Computed values

Ba3ThSe7 in Imm2
functional: r2SCAN+SOC
remark: The undoped crystal's own electrons and holes change the coefficient by 10 μV/K or more up to 10¹⁹ per cm³ at 900 K, and the second set's often at heavier doping and lower temperature too. Those values hang on the gap, and on giving electrons and holes the same relaxation time. r2SCAN usually makes a gap too narrow. HSE06 gives these bands a gap of 1.72 eV
relaxation-time-normalized electrical conductivity of the undoped crystal at 600 K: 0.00022 ×10¹⁸ per Ω m s
relaxation-time-normalized electrical conductivity of the undoped crystal at 900 K: 0.017 ×10¹⁸ per Ω m s

orthorhombic Cd2 Ge1 P4 in #62
functional: HSE06+SOC
relaxation-time-normalized electrical conductivity of the undoped crystal at 600 K: 3.7e-05 ×10¹⁸ per Ω m s
relaxation-time-normalized electrical conductivity of the undoped crystal at 900 K: 0.0042 ×10¹⁸ per Ω m s

ThGa2 in P6/mmm
functional: r2SCAN+SOC
remark: The undoped crystal's own electrons and holes change the coefficient by 10 μV/K or more up to 10²¹ per cm³ at 300 K, up to 10²¹ at 600 K and up to 10²¹ at 900 K, and the second set's often at heavier doping and lower temperature too. Those values, of which some even have their sign reversed, hang on the overlap, and on giving electrons and holes the same relaxation time. r2SCAN can close a real gap
undoped electrical conductivity over relaxation time along the a axis at room temperature: 150 ×10¹⁸ per Ω m s
undoped electrical conductivity over relaxation time along the a axis at 600 K: 160 ×10¹⁸ per Ω m s
undoped electrical conductivity over relaxation time along the a axis at 900 K: 160 ×10¹⁸ per Ω m s
conductivity-to-relaxation-time ratio (undoped, c direction, 300 K): 110 ×10¹⁸ per Ω m s
conductivity-to-relaxation-time ratio (undoped, c direction, 600 K): 110 ×10¹⁸ per Ω m s
conductivity-to-relaxation-time ratio (undoped, c direction, 900 K): 120 ×10¹⁸ per Ω m s

hexagonal Ag1 Si1 Tm1 in #189
functional: r2SCAN+SOC
remark: The undoped crystal's own electrons and holes change the coefficient by 10 μV/K or more up to 10²¹ per cm³ at 300 K, up to 10²¹ at 600 K and up to 10²¹ at 900 K, and the second set's often at heavier doping and lower temperature too. Those values, of which some even have their sign reversed, hang on the overlap, and on giving electrons and holes the same relaxation time. r2SCAN can close a real gap. In the DFT code and without spin-orbit coupling, HSE06 gives these bands no gap
relaxation-time-normalized electrical conductivity of the undoped crystal at room temperature: 42 ×10¹⁸ per Ω m s
relaxation-time-normalized electrical conductivity of the undoped crystal at 600 K: 46 ×10¹⁸ per Ω m s
relaxation-time-normalized electrical conductivity of the undoped crystal at 900 K: 51 ×10¹⁸ per Ω m s

monoclinic S2 Se1 in #5
functional: r2SCAN+SOC
intrinsic electrical conductivity in the most conductive direction divided by the relaxation time at 900 K: 0.00056 ×10¹⁸ per Ω m s
σ2/τ (undoped, 900 K): 0.00037 ×10¹⁸ per Ω m s
σ3/τ (undoped, 900 K): 0.00019 ×10¹⁸ per Ω m s

monoclinic Bi1 Sb1 Te3 in #10
functional: r2SCAN+SOC
remark: The undoped crystal's own electrons and holes change the coefficient by 10 μV/K or more up to 10¹⁹ per cm³ at 300 K, up to 10²⁰ at 600 K and up to 10²⁰ at 900 K, and the second set's often at heavier doping and lower temperature too. Those values hang on the gap, and on giving electrons and holes the same relaxation time. r2SCAN usually makes a gap too narrow. HSE06 gives these bands a gap of 0.12 eV
intrinsic electrical conductivity in the most conductive direction divided by the relaxation time at room temperature: 0.64 ×10¹⁸ per Ω m s
intrinsic electrical conductivity in the most conductive direction divided by the relaxation time at 600 K: 4.4 ×10¹⁸ per Ω m s
intrinsic electrical conductivity in the most conductive direction divided by the relaxation time at 900 K: 9.6 ×10¹⁸ per Ω m s
σ2/τ (undoped, 300 K): 0.60 ×10¹⁸ per Ω m s
σ2/τ (undoped, 600 K): 4.2 ×10¹⁸ per Ω m s
σ2/τ (undoped, 900 K): 9.4 ×10¹⁸ per Ω m s

rhombohedral GeTe
functional: r2SCAN+SOC
remark: The undoped crystal's own electrons and holes change the coefficient by 10 μV/K or more up to 10¹⁸ per cm³ at 600 K and up to 10¹⁹ at 900 K, and the second set's often at heavier doping and lower temperature too. Those values hang on the gap, and on giving electrons and holes the same relaxation time. r2SCAN usually makes a gap too narrow. HSE06 gives these bands a gap of 0.61 eV
undoped electrical conductivity over relaxation time along the a axis at room temperature: 0.00079 ×10¹⁸ per Ω m s
undoped electrical conductivity over relaxation time along the a axis at 600 K: 0.18 ×10¹⁸ per Ω m s
undoped electrical conductivity over relaxation time along the a axis at 900 K: 1.7 ×10¹⁸ per Ω m s
conductivity-to-relaxation-time ratio (undoped, c direction, 300 K): 0.0015 ×10¹⁸ per Ω m s
conductivity-to-relaxation-time ratio (undoped, c direction, 600 K): 0.22 ×10¹⁸ per Ω m s
conductivity-to-relaxation-time ratio (undoped, c direction, 900 K): 1.6 ×10¹⁸ per Ω m s

monoclinic Ag1 Ga1 P2 S6 in #5
functional: r2SCAN+SOC
relaxation-time-normalized electrical conductivity of the undoped crystal at 900 K: 0.0018 ×10¹⁸ per Ω m s

tetragonal P1 Ta1 in #109
functional: r2SCAN+SOC
remark: The undoped crystal's own electrons and holes change the coefficient by 10 μV/K or more up to 10²⁰ per cm³ at 300 K, up to 10²⁰ at 600 K and up to 10²¹ at 900 K, and the second set's often at heavier doping and lower temperature too. Those values, of which some even have their sign reversed, hang on the overlap, and on giving electrons and holes the same relaxation time. r2SCAN can close a real gap. HSE06 gives these bands no gap
undoped electrical conductivity over relaxation time along the a axis at room temperature: 23 ×10¹⁸ per Ω m s
undoped electrical conductivity over relaxation time along the a axis at 600 K: 37 ×10¹⁸ per Ω m s
undoped electrical conductivity over relaxation time along the a axis at 900 K: 53 ×10¹⁸ per Ω m s
conductivity-to-relaxation-time ratio (undoped, c direction, 300 K): 6.5 ×10¹⁸ per Ω m s
conductivity-to-relaxation-time ratio (undoped, c direction, 600 K): 13 ×10¹⁸ per Ω m s
conductivity-to-relaxation-time ratio (undoped, c direction, 900 K): 20 ×10¹⁸ per Ω m s

monoclinic Ag1 O8 Rh1 S2 in #12
functional: r2SCAN+SOC
intrinsic electrical conductivity in the most conductive direction divided by the relaxation time at 900 K: 0.0024 ×10¹⁸ per Ω m s
σ2/τ (undoped, 900 K): 0.00057 ×10¹⁸ per Ω m s
σ3/τ (undoped, 900 K): 0.00016 ×10¹⁸ per Ω m s

orthorhombic K2 Pt1 Te2 in #71
functional: r2SCAN+SOC
remark: The undoped crystal's own electrons and holes change the coefficient by 10 μV/K or more up to 10¹⁹ per cm³ at 900 K, and the second set's often at heavier doping and lower temperature too. Those values, of which some even have their sign reversed, hang on the gap, and on giving electrons and holes the same relaxation time. r2SCAN usually makes a gap too narrow. HSE06 gives these bands a gap of 1.39 eV
relaxation-time-normalized electrical conductivity of the undoped crystal at 600 K: 0.0017 ×10¹⁸ per Ω m s
relaxation-time-normalized electrical conductivity of the undoped crystal at 900 K: 0.074 ×10¹⁸ per Ω m s

orthorhombic B7 W1 Y3 in #63
functional: r2SCAN+SOC
remark: The undoped crystal's own electrons and holes change the coefficient by 10 μV/K or more up to 10²¹ per cm³ at 300 K, up to 10²¹ at 600 K and up to 10²¹ at 900 K, and the second set's often at heavier doping and lower temperature too. Those values, of which some even have their sign reversed, hang on the overlap, and on giving electrons and holes the same relaxation time. r2SCAN can close a real gap. HSE06 gives these bands no gap
undoped electrical conductivity over relaxation time along the a axis at room temperature: 57 ×10¹⁸ per Ω m s
undoped electrical conductivity over relaxation time along the a axis at 600 K: 72 ×10¹⁸ per Ω m s
undoped electrical conductivity over relaxation time along the a axis at 900 K: 89 ×10¹⁸ per Ω m s
intrinsic σ/τ along b at room temperature: 37 ×10¹⁸ per Ω m s
intrinsic σ/τ along b at 600 K: 41 ×10¹⁸ per Ω m s
intrinsic σ/τ along b at 900 K: 45 ×10¹⁸ per Ω m s

Mg2Ge2As3P in C2
functional: r2SCAN+SOC
relaxation-time-normalized electrical conductivity of the undoped crystal at 900 K: 0.0010 ×10¹⁸ per Ω m s

trigonal Bi2 In2 Se5 in #164
functional: r2SCAN+SOC
remark: The undoped crystal's own electrons and holes change the coefficient by 10 μV/K or more up to 10²⁰ per cm³ at 300 K, up to 10²¹ at 600 K and up to 10²¹ at 900 K, and the second set's often at heavier doping and lower temperature too. Those values, of which some even have their sign reversed, hang on the overlap, and on giving electrons and holes the same relaxation time. r2SCAN can close a real gap. HSE06 gives these bands no gap
relaxation-time-normalized electrical conductivity of the undoped crystal at room temperature: 50 ×10¹⁸ per Ω m s
relaxation-time-normalized electrical conductivity of the undoped crystal at 600 K: 56 ×10¹⁸ per Ω m s
relaxation-time-normalized electrical conductivity of the undoped crystal at 900 K: 63 ×10¹⁸ per Ω m s

orthorhombic C3 Sr2 in #43
functional: HSE06+SOC
undoped electrical conductivity over relaxation time along the a axis at 900 K: 0.00025 ×10¹⁸ per Ω m s
intrinsic σ/τ along b at 900 K: 0.00017 ×10¹⁸ per Ω m s
conductivity-to-relaxation-time ratio (undoped, c direction, 900 K): 0.00058 ×10¹⁸ per Ω m s

Tc2P3 in C2/m
functional: r2SCAN+SOC
remark: The undoped crystal's own electrons and holes change the coefficient by 10 μV/K or more up to 10²¹ per cm³ at 300 K, up to 10²¹ at 600 K and up to 10²¹ at 900 K, and the second set's often at heavier doping and lower temperature too. Those values hang on the overlap, and on giving electrons and holes the same relaxation time. r2SCAN can close a real gap. HSE06 gives these bands no gap
relaxation-time-normalized electrical conductivity of the undoped crystal at room temperature: 130 ×10¹⁸ per Ω m s
relaxation-time-normalized electrical conductivity of the undoped crystal at 600 K: 130 ×10¹⁸ per Ω m s
relaxation-time-normalized electrical conductivity of the undoped crystal at 900 K: 130 ×10¹⁸ per Ω m s

BaPd2Se4 in P21/m
functional: r2SCAN+SOC
remark: The undoped crystal's own electrons and holes change the coefficient by 10 μV/K or more up to 10¹⁸ per cm³ at 600 K and up to 10¹⁹ at 900 K, and the second set's often at heavier doping and lower temperature too. Those values, of which some even have their sign reversed, hang on the gap, and on giving electrons and holes the same relaxation time. r2SCAN usually makes a gap too narrow. HSE06 gives these bands a gap of 1.09 eV
relaxation-time-normalized electrical conductivity of the undoped crystal at 600 K: 0.011 ×10¹⁸ per Ω m s
relaxation-time-normalized electrical conductivity of the undoped crystal at 900 K: 0.17 ×10¹⁸ per Ω m s

tetragonal Cd2 Hg2 Te5 Zn1 in #119
functional: r2SCAN+SOC
remark: The undoped crystal's own electrons and holes change the coefficient by 10 μV/K or more up to 10¹⁹ per cm³ at 600 K and up to 10¹⁹ at 900 K, and the second set's often at heavier doping and lower temperature too. Those values, of which some even have their sign reversed, hang on the gap, and on giving electrons and holes the same relaxation time. r2SCAN usually makes a gap too narrow. HSE06 gives these bands a gap of 0.60 eV
undoped electrical conductivity over relaxation time along the a axis at room temperature: 0.0061 ×10¹⁸ per Ω m s
undoped electrical conductivity over relaxation time along the a axis at 600 K: 0.20 ×10¹⁸ per Ω m s
undoped electrical conductivity over relaxation time along the a axis at 900 K: 0.73 ×10¹⁸ per Ω m s
conductivity-to-relaxation-time ratio (undoped, c direction, 300 K): 0.0052 ×10¹⁸ per Ω m s
conductivity-to-relaxation-time ratio (undoped, c direction, 600 K): 0.17 ×10¹⁸ per Ω m s
conductivity-to-relaxation-time ratio (undoped, c direction, 900 K): 0.61 ×10¹⁸ per Ω m s

tetragonal Sr1 Te2 in #140
functional: HSE06+SOC
relaxation-time-normalized electrical conductivity of the undoped crystal at 600 K: 0.0029 ×10¹⁸ per Ω m s
relaxation-time-normalized electrical conductivity of the undoped crystal at 900 K: 0.082 ×10¹⁸ per Ω m s

PdTeI2 in P-1
functional: HSE06+SOC
σ3/τ (undoped, 300 K): 0.00010 ×10¹⁸ per Ω m s
σ3/τ (undoped, 600 K): 0.030 ×10¹⁸ per Ω m s
σ3/τ (undoped, 900 K): 0.26 ×10¹⁸ per Ω m s

monoclinic Cu2 Ga2 S1 Te3 in #5
functional: r2SCAN+SOC
remark: The undoped crystal's own electrons and holes change the coefficient by 10 μV/K or more up to 10¹⁸ per cm³ at 900 K, and the second set's often at heavier doping and lower temperature too. Those values hang on the gap, and on giving electrons and holes the same relaxation time. r2SCAN usually makes a gap too narrow. HSE06 gives these bands a gap of 1.36 eV
intrinsic electrical conductivity in the most conductive direction divided by the relaxation time at 600 K: 0.0025 ×10¹⁸ per Ω m s
intrinsic electrical conductivity in the most conductive direction divided by the relaxation time at 900 K: 0.060 ×10¹⁸ per Ω m s
σ2/τ (undoped, 600 K): 0.0022 ×10¹⁸ per Ω m s
σ2/τ (undoped, 900 K): 0.052 ×10¹⁸ per Ω m s
σ3/τ (undoped, 600 K): 0.0021 ×10¹⁸ per Ω m s
σ3/τ (undoped, 900 K): 0.047 ×10¹⁸ per Ω m s

triclinic Cu2 S1 Se3 Sn1 Zn1 in #1
functional: r2SCAN+SOC
remark: The undoped crystal's own electrons and holes change the coefficient by 10 μV/K or more up to 10¹⁸ per cm³ at 300 K, up to 10¹⁹ at 600 K and up to 10²⁰ at 900 K, and the second set's often at heavier doping and lower temperature too. Those values, of which some even have their sign reversed, hang on the gap, and on giving electrons and holes the same relaxation time. r2SCAN usually makes a gap too narrow. HSE06 gives these bands a gap of 0.86 eV
σ3/τ (undoped, 300 K): 0.037 ×10¹⁸ per Ω m s
σ3/τ (undoped, 600 K): 0.51 ×10¹⁸ per Ω m s
σ3/τ (undoped, 900 K): 1.5 ×10¹⁸ per Ω m s

rhombohedral In1 P3 in #166
functional: HSE06+SOC
undoped electrical conductivity over relaxation time along the a axis at room temperature: 46 ×10¹⁸ per Ω m s
undoped electrical conductivity over relaxation time along the a axis at 600 K: 48 ×10¹⁸ per Ω m s
undoped electrical conductivity over relaxation time along the a axis at 900 K: 52 ×10¹⁸ per Ω m s
conductivity-to-relaxation-time ratio (undoped, c direction, 300 K): 58 ×10¹⁸ per Ω m s
conductivity-to-relaxation-time ratio (undoped, c direction, 600 K): 58 ×10¹⁸ per Ω m s
conductivity-to-relaxation-time ratio (undoped, c direction, 900 K): 59 ×10¹⁸ per Ω m s

monoclinic Rh1 S4 Sb1 in #12
functional: HSE06+SOC
relaxation-time-normalized electrical conductivity of the undoped crystal at 900 K: 0.00036 ×10¹⁸ per Ω m s

tetragonal Bi2 Cl1 O4 Y1 in #123
functional: r2SCAN+SOC
undoped electrical conductivity over relaxation time along the a axis at 900 K: 0.00027 ×10¹⁸ per Ω m s
conductivity-to-relaxation-time ratio (undoped, c direction, 900 K): 0.00015 ×10¹⁸ per Ω m s

tetragonal P2 Si1 Sr1 in #122
functional: r2SCAN+SOC
undoped electrical conductivity over relaxation time along the a axis at 900 K: 0.00044 ×10¹⁸ per Ω m s
conductivity-to-relaxation-time ratio (undoped, c direction, 900 K): 0.00065 ×10¹⁸ per Ω m s

orthorhombic Ag2 Ba1 S4 Ti1 in #23
functional: r2SCAN+SOC
remark: The undoped crystal's own electrons and holes change the coefficient by 10 μV/K or more up to 10¹⁸ per cm³ at 600 K and up to 10¹⁹ at 900 K, and the second set's often at heavier doping and lower temperature too. Those values hang on the gap, and on giving electrons and holes the same relaxation time. r2SCAN usually makes a gap too narrow. HSE06 gives these bands a gap of 1.25 eV
undoped electrical conductivity over relaxation time along the a axis at room temperature: 1.3e-05 ×10¹⁸ per Ω m s
undoped electrical conductivity over relaxation time along the a axis at 600 K: 0.012 ×10¹⁸ per Ω m s
undoped electrical conductivity over relaxation time along the a axis at 900 K: 0.17 ×10¹⁸ per Ω m s
intrinsic σ/τ along b at room temperature: 1.2e-05 ×10¹⁸ per Ω m s
intrinsic σ/τ along b at 600 K: 0.011 ×10¹⁸ per Ω m s
intrinsic σ/τ along b at 900 K: 0.14 ×10¹⁸ per Ω m s

AgIn2AsTe2 in I-4m2
functional: HSE06+SOC
undoped electrical conductivity over relaxation time along the a axis at room temperature: 0.00095 ×10¹⁸ per Ω m s
undoped electrical conductivity over relaxation time along the a axis at 600 K: 0.079 ×10¹⁸ per Ω m s
undoped electrical conductivity over relaxation time along the a axis at 900 K: 0.44 ×10¹⁸ per Ω m s
conductivity-to-relaxation-time ratio (undoped, c direction, 600 K): 0.070 ×10¹⁸ per Ω m s
conductivity-to-relaxation-time ratio (undoped, c direction, 900 K): 0.39 ×10¹⁸ per Ω m s

orthorhombic Ba1 Ca1 P2 Zn1 in #36
functional: r2SCAN+SOC
remark: The undoped crystal's own electrons and holes change the coefficient by 10 μV/K or more up to 10¹⁸ per cm³ at 900 K, and the second set's often at heavier doping and lower temperature too. Those values hang on the gap, and on giving electrons and holes the same relaxation time. r2SCAN usually makes a gap too narrow. HSE06 gives these bands a gap of 1.18 eV
undoped electrical conductivity over relaxation time along the a axis at 600 K: 0.0021 ×10¹⁸ per Ω m s
undoped electrical conductivity over relaxation time along the a axis at 900 K: 0.066 ×10¹⁸ per Ω m s
intrinsic σ/τ along b at 600 K: 0.00040 ×10¹⁸ per Ω m s
intrinsic σ/τ along b at 900 K: 0.012 ×10¹⁸ per Ω m s
conductivity-to-relaxation-time ratio (undoped, c direction, 600 K): 0.0012 ×10¹⁸ per Ω m s
conductivity-to-relaxation-time ratio (undoped, c direction, 900 K): 0.034 ×10¹⁸ per Ω m s

β-K2Hg3Ge2S8
functional: r2SCAN+SOC
intrinsic electrical conductivity in the most conductive direction divided by the relaxation time at 900 K: 0.00010 ×10¹⁸ per Ω m s
σ2/τ (undoped, 900 K): 7.9e-05 ×10¹⁸ per Ω m s
σ3/τ (undoped, 900 K): 4.9e-05 ×10¹⁸ per Ω m s

hexagonal Cu1 Sb1 Sr1 in #194
functional: HSE06+SOC
relaxation-time-normalized electrical conductivity of the undoped crystal at room temperature: 0.036 ×10¹⁸ per Ω m s
relaxation-time-normalized electrical conductivity of the undoped crystal at 600 K: 0.83 ×10¹⁸ per Ω m s
relaxation-time-normalized electrical conductivity of the undoped crystal at 900 K: 2.8 ×10¹⁸ per Ω m s

chalcopyrite CdGeAs2 in #122
functional: HSE06+SOC
relaxation-time-normalized electrical conductivity of the undoped crystal at room temperature: 2.3e-05 ×10¹⁸ per Ω m s
relaxation-time-normalized electrical conductivity of the undoped crystal at 600 K: 0.012 ×10¹⁸ per Ω m s
relaxation-time-normalized electrical conductivity of the undoped crystal at 900 K: 0.13 ×10¹⁸ per Ω m s